crystal, symmetry, functional, result
FeIn2SnO6, "P1, no. 1", r2SCAN+U, C44 50.0 GPa; C55 59.2 GPa; C66 69.9 GPa; C14 -0.5 GPa; C15 -2.7 GPa; C16 2.3 GPa
La6Mg5Al, "Cmmm, no. 65", r2SCAN, C11 76.8 GPa; C12 2.3 GPa; C13 29.9 GPa; C22 75.9 GPa; C23 29.9 GPa; C33 47.3 GPa
CuNbO3F, "P-1, no. 2", r2SCAN, C11 208 GPa; C12 55.7 GPa; C13 82.0 GPa; C22 167 GPa; C23 73.8 GPa; C33 294 GPa
YAgAu, "P4/mmm, no. 123", r2SCAN, C11 118 GPa; C12 79.8 GPa; C13 73.1 GPa; C33 177 GPa; C44 31.6 GPa; C66 67.9 GPa
Sc2Mg2Zr, I4/mmm, r2SCAN, C11 112 GPa; C12 12.2 GPa; C13 44.2 GPa; C33 75.8 GPa; C44 62.7 GPa; C66 18.6 GPa
YFeBN, "P4/nmm, no. 129", r2SCAN, C11 258 GPa; C12 175 GPa; C13 80.7 GPa; C33 334 GPa; C44 111 GPa; C66 166 GPa
Hf2ON2, "P1, no. 1", r2SCAN, C11 368 GPa; C12 152 GPa; C13 146 GPa; C22 374 GPa; C23 157 GPa; C33 374 GPa
Y2Pd3, "Immm, no. 71", r2SCAN, C11 133 GPa; C12 98.4 GPa; C13 85.3 GPa; C22 142 GPa; C23 75.2 GPa; C33 151 GPa
ordered Sn0.5Ge0.5O2, "I4_1md, no. 109", r2SCAN, C11 433 GPa; C12 5.6 GPa; C13 159 GPa; C33 512 GPa; C44 116 GPa; C66 38.7 GPa
Y2Co2Cu, "Immm, no. 71", r2SCAN, C11 162 GPa; C12 75.5 GPa; C13 48.6 GPa; C22 168 GPa; C23 56.4 GPa; C33 142 GPa
Cu2PdTe6, "P-31m, no. 162", r2SCAN+rVV10, C11 120 GPa; C12 45.2 GPa; C13 54.9 GPa; C33 101 GPa; C44 20.9 GPa; C15 10.5 GPa
C14H18BrNOS, "P2_1, no. 4", r2SCAN+rVV10, C46 1.3 GPa
Ca2Au3Al, "Cm, no. 8", r2SCAN, C11 95.2 GPa; C12 67.7 GPa; C13 51.0 GPa; C22 110 GPa; C23 67.1 GPa; C33 88.6 GPa
Ca2Pt2P, "C2/c, no. 15", r2SCAN, C46 9.3 GPa
C10H16N2O8, "P-1, no. 2", r2SCAN+rVV10, C44 6.5 GPa; C55 11.7 GPa; C66 3.1 GPa; C14 1.0 GPa; C15 -0.3 GPa; C16 -0.7 GPa
ordered Mg2Ga0.5Al0.5, "Amm2, no. 38", r2SCAN, C11 80.6 GPa; C12 33.2 GPa; C13 32.8 GPa; C22 89.0 GPa; C23 33.9 GPa; C33 78.2 GPa